Computed values

Crystal	Space group	System	Theory	Remark	Result
W2SiGe	P2/m	-	PBEsol	-	lowest zone-centre optic mode frequency (negative when imaginary) -125.6 1/cm
Ca₉Te₂Se	C2/m, #12	-	MACE-MPA-0 (machine-learned potential)	-	lowest zone-centre optic mode frequency (negative when imaginary) 44.05 1/cm
Ba₄AsSe₂Br	P2/m, #10	in the Ba₄AsSe₂Cl lattice	PBEsol	-	lowest zone-centre optic mode frequency (negative when imaginary) 46.47 1/cm
Zr₃AlC	Pm3̄m, #221	-	HSE06	-	lowest zone-centre optic mode frequency (negative when imaginary) 166.8 1/cm
LaGa2	P6/mmm	-3.6% biaxial strain in the (11-20) plane	PET-MAD-S 1.6 (machine-learned potential)	-	lowest zone-centre optic mode frequency (negative when imaginary) -39.25 1/cm
YLuV₂Se₈	I4̄, #82	-	r2SCAN	-	lowest zone-centre optic mode frequency (negative when imaginary) 45.88 1/cm
MgCd₃S₄	R3m, #160	(101̄0) in-plane biaxial strain of -4.5%, no out-of-plane cell relaxation	r2SCAN	-	lowest zone-centre optic mode frequency (negative when imaginary) 23.42 1/cm
Al₄N₃As	P3m1, #156	at 3 GPa	PET-OMAD-S (machine-learned potential)	-	lowest zone-centre optic mode frequency (negative when imaginary) 19.21 1/cm
Zr₄GeSi	I422, #97	biaxial ε∥ = -1.5%, (100) plane	HISS	-	lowest zone-centre optic mode frequency (negative when imaginary) 144.2 1/cm
MgCu2Se2	R-3m	-	PBEsol	-	lowest zone-centre optic mode frequency (negative when imaginary) 67.19 1/cm
SrNiCuSi	R3m	-	PET-OMat-S (machine-learned potential)	-	lowest zone-centre optic mode frequency (negative when imaginary) 78.05 1/cm
arsenopyrite-type IrN₂	-	biaxial ε∥ = +1.2%, (010) plane	HSE06	-	lowest zone-centre optic mode frequency (negative when imaginary) 179.3 1/cm
GaAl2N3	P63mc	+0.5% biaxial strain in the (0001) plane	PBEsol	-	lowest zone-centre optic mode frequency (negative when imaginary) 88.31 1/cm; average lattice thermal conductivity at 300 K 143.5 W/m·K; κL (⊥ c, 300 K) 173.1 W/m·K; c-axis lattice thermal conductivity at 300 K 84.33 W/m·K; average lattice thermal conductivity of the isotopically pure crystal at 300 K 150.1 W/m·K
Pb4SSe2Te	R3m	-	SevenNet-0 (machine-learned potential)	-	lowest zone-centre optic mode frequency (negative when imaginary) 28.38 1/cm
SrPbSb₂O₄Cl₂	Amm2, #38	-	LDA	-	lowest zone-centre optic mode frequency (negative when imaginary) 83.02 1/cm
FePdNi	I4mm, #107	-	MACE-MPA-0 (machine-learned potential)	-	lowest zone-centre optic mode frequency (negative when imaginary) 127.7 1/cm
NaAgC₂	P4/mmm, #123	-	PBEsol	-	lowest zone-centre optic mode frequency (negative when imaginary) 92.10 1/cm; ⟨ε∞⟩ 4.210; n_avg (long-wavelength limit, mean over directions) 2.052
CsCuC₂	P4/mmm, #123	-	LDA+SOC	-	lowest zone-centre optic mode frequency (negative when imaginary) 20.59 1/cm
Ta2O5	Cmmm	-1% biaxial strain in the (001) plane	PBEsol	-	lowest zone-centre optic mode frequency (negative when imaginary) -37.93 1/cm
Ga₂Se₂Te	R3̄m, #166	-	LDA	-	lowest zone-centre optic mode frequency (negative when imaginary) -31.61 1/cm
MnGa	P2₁3, #198	at 15 GPa	HSEsol	-	lowest zone-centre optic mode frequency (negative when imaginary) 63.05 1/cm
LuInGa	P6̄m2, #187	-	HSE06	-	lowest zone-centre optic mode frequency (negative when imaginary) 41.15 1/cm
Cs₂Rb₂BeAsP	R3m, #160	(0001) in-plane biaxial strain of +2.25%, no out-of-plane cell relaxation	r²SCAN+D3(BJ)-ATM	-	lowest zone-centre optic mode frequency (negative when imaginary) 30.01 1/cm
MnFe2PtNi4	P4/mmm	-	MACE-MPA-0 (machine-learned potential)	-	lowest zone-centre optic mode frequency (negative when imaginary) 119.0 1/cm
HgCd₃Se₂Te₂	Cmm2, #35	-	PET-OMat-S (machine-learned potential)	-	lowest zone-centre optic mode frequency (negative when imaginary) 20.41 1/cm; average lattice thermal conductivity at 300 K 1.546 W/m·K; average lattice thermal conductivity of the isotopically pure crystal at 300 K 1.554 W/m·K
Li₃InAl₂S₆	I4̄, #82	in the Li₃InAl₂Se₆ lattice	r2SCAN	-	lowest zone-centre optic mode frequency (negative when imaginary) 60.54 1/cm; ⟨ε∞⟩ 4.043; n_avg (long-wavelength limit, mean over directions) 2.011; ne − no 0.071
YWO₄	Cmmm, #65	biaxial ε∥ = -3%, (001) plane	r2SCAN	doubtful	lowest zone-centre optic mode frequency (negative when imaginary) -83.25 1/cm
AlIn3GeO8	Cm	-	MACE-MPA-0+D3(BJ) (machine-learned potential)	-	lowest zone-centre optic mode frequency (negative when imaginary) 48.14 1/cm
CaP₃	C2/m, #12	in the BaP₃ lattice	PBEsol	-	lowest zone-centre optic mode frequency (negative when imaginary) 38.45 1/cm
YAuO₂	R3̄m, #166	-	MACE-MPA-0 (machine-learned potential)	-	lowest zone-centre optic mode frequency (negative when imaginary) 87.99 1/cm
Sc₂ZnSnO₆	R3, #146	-	PBEsol	-	lowest zone-centre optic mode frequency (negative when imaginary) 113.0 1/cm; ⟨ε∞⟩ 4.731; n_avg (long-wavelength limit, mean over directions) 2.175; ne − no -0.058
MgCd₂Zn₂S₅	Imm2, #44	-	HSEsol	-	lowest zone-centre optic mode frequency (negative when imaginary) 46.08 1/cm